- Ga2AlTi6N3 (C2/m), ordering with C2/m symmetry, 67% of pairs unlike: HSE06 electronic DOS in a window of about ±0.4 eV centered on the Fermi energy 0.316 states/eV per atom
- ZrNbP3O12 (R3c), T/K = 300: r²SCAN cubic-to-harmonic force ratio in percent at classical thermal displacements 13
- Pt4Ni3Co2 (C2/m): r²SCAN absolute local spin moment on Co including SOC 2.16 μ_B, absolute local spin moment on Pt including SOC 0.35 μ_B, net spin magnetisation including spin-orbit coupling 7.97 μB per formula unit
- Nd2SiO4Se (Pbcm): r²SCAN frequency of the most intense IR-active phonon 926 cm^-1, infrared intensity IIR of the strongest IR-active phonon 1022 km/mol, total integrated IR intensity 6133 km/mol, highest polar longitudinal optical phonon frequency 978 cm^-1
- PdAu2Al2 (Cmc21): r²SCAN perceptual lightness L* 80, color coordinate a* 0.00, color parameter b* 0.00, chroma (C*ab) 0.00
- Pb3GeO5 (P2_1): r²SCAN Ge 4p electron count per atom (filled states) 1.0, normalized first moment of the occupied Ge 4p projected density of states about the VBM -4.09 eV, O 2p electron count per atom (filled states) 5.0, normalized first moment of the occupied O 2p projected density of states about the VBM -2.54 eV
- amorphous O60In40, Pt_In: HSE06 (remark: this method failed its lab check; a learned potential made the glass; often metastable) CTL standard deviation across sites, (+1/0), relative to E_VBM 0.32 eV, CTL standard deviation across sites, (0/-1), relative to E_VBM 0.43 eV, CTL standard deviation across sites, (+1/-1), relative to E_VBM 0.20 eV
- Zr4CaN5 (Immm): r²SCAN resistivity–mean free path product along the worst axis 18.7 ×10⁻¹⁶ Ω m²
- In2PbS4 (Pnma), T/K = 300: r²SCAN upper cut-off frequency enclosing 50% of the integrated spectral thermal conductivity κ(ω) for 100 nm grains 50 cm^-1, upper cut-off frequency enclosing 90% of the integrated spectral thermal conductivity κ(ω) for 100 nm grains 163 cm^-1
- AlAgCl4 (I-4): r²SCAN+rVV10 shifted to the HSE06 gap static index of refraction (electronic only) 1.70, clamped-ion dielectric permittivity ε(∞) 2.89, n at 589 nm 1.72, Δn (long-wavelength limit) 0.007, optical birefringence at 589 nm 0.007, Abbe number 45
- Ca2SrBa6 (Fmmm): r²SCAN D_calc 3.01 g/cc
- Co3LaB (Imma): r²SCAN+SOC spin-only magnetisation 0.58 T